tetragonal beryllium imide (space group P4/nmm, tetragonal)
functional: optB86b-vdW
total magnetic moment: 0.00 μB per formula unit

trigonal SrMg7Zn4O12 (space group P3m1, trigonal)
functional: r²SCANh
magnetic moment per formula unit: 0.00 μB

kuksite (Pb3Zn3(TeO6)(PO4)2)
functional: r²SCANh
net magnetic moment: 0.00 μB per formula unit

rhombohedral Ge2TeSe (space group R3m, rhombohedral)
functional: r²SCAN+rVV10
net moment per formula unit: 0.00 μB

monoclinic HfNF (space group P2_1/c, monoclinic)
functional: HSE06 hybrid DFT
net magnetic moment: 0.00 μB per formula unit

HoInS3 (space group R32)
functional: r²SCAN+rVV10
remark: 4f moments left out
total magnetic moment per formula unit: 0.00 μB

Ta2W3Mn (space group R-3m)
functional: WC
remark: another spin order may be lower
magnetic moment: 1.54 μB per formula unit

tetragonal Cr5B3 (space group I4/mcm, tetragonal)
functional: r2SCAN meta-GGA
net moment per formula unit: 0.00 μB

triclinic MnCu2V2O8 (space group P-1, triclinic)
functional: r2SCAN meta-GGA
net magnetic moment: 0.00 μB per formula unit

AuCN (space group P6mm)
functional: r²SCAN+D4
total magnetic moment: 0.00 μB per formula unit

tetragonal KLi2BN2 (space group I4/mmm, tetragonal)
functional: r2SCAN meta-GGA
magnetic moment: 0.00 μB per formula unit

V5P3N (space group P63/mcm)
functional: r2SCAN meta-GGA
magnetic moment per formula unit: 0.00 μB

PtAl35N36 (space group P3m1)
functional: r2SCAN meta-GGA
total magnetic moment: 1.00 μB per formula unit

rhombohedral Th2GeI2 (space group R-3m, rhombohedral)
functional: rVV10
total magnetic moment per formula unit: 0.00 μB

monoclinic Ba5Fe4CO13 (space group Pm, monoclinic)
functional: PBE+U
magnetic moment per formula unit: 0.00 μB

tetragonal MnCuCdIn (space group P4mm, tetragonal)
functional: DFT-LDA
remark: another spin order may be lower
total magnetic moment: 3.14 μB per formula unit

orthorhombic SrMg2AlN3 (space group Pbca, orthorhombic)
functional: r2SCAN meta-GGA
total magnetic moment: 0.00 μB/formula unit

rhombohedral bismuth telluride (space group R-3m, rhombohedral)
functional: HSE06+D3
magnetic moment: 0.00 μB/formula unit

rhombohedral PtTe (space group R-3m, rhombohedral)
functional: r²SCAN+D4
magnetic moment: 0.00 μB/formula unit

cubic ScPtHg (space group F-43m, cubic)
functional: r2SCAN meta-GGA
total magnetic moment per formula unit: 0.00 μB

cubic Zr3GaH (space group Pm-3m, cubic)
functional: DFT (PBE)
net magnetic moment: 0.00 μB per formula unit

SrCo2O4 (space group Pnma)
functional: DFT (PBEsol)
net magnetic moment: 0.00 μB per formula unit

Y7In8AlTe16 (space group R-3m)
functional: HSEsol
net magnetic moment: 0.00 μB/formula unit

orthorhombic Sc5TiIn2 (space group Amm2, orthorhombic)
functional: r2SCAN meta-GGA
magnetic moment: 4.61 μB per formula unit

tetragonal FeCo2 (space group I4/mmm, tetragonal)
functional: r2SCAN meta-GGA
net moment per formula unit: 6.32 μB

orthorhombic tellurium dioxide (space group Pbcn, orthorhombic)
functional: r²SCAN+rVV10
net magnetic moment: 0.00 μB per formula unit

ZnNi2O4 (space group I41/a)
functional: r²SCAN+U
magnetic moment: 2.00 μB per formula unit

tetragonal TiTa4Fe5 (space group P4/mmm, tetragonal)
functional: PBEsol+SOC
net magnetic moment: 2.75 μB per formula unit

tetragonal BaTh2SeS4 (space group I4/mcm, tetragonal)
functional: r2SCAN meta-GGA
magnetic moment: 0.00 μB per formula unit

monoclinic Li2Ba2MoO6 (space group C2/m, monoclinic)
functional: r2SCAN meta-GGA
net moment per formula unit: 0.00 μB

Sr2LaFeO6 (space group R-3)
functional: PW91+U
remark: another spin order may be lower
magnetic moment per formula unit: 3.0 μB

orthorhombic Li2PtO2 (space group Immm, orthorhombic)
functional: DFT (PBEsol)
net magnetic moment: 0.00 μB/formula unit